When As2Cd3O8 (P2_1/c, No. 14) is calculated with r2SCAN, the CBM effective mass is 0.32 m0.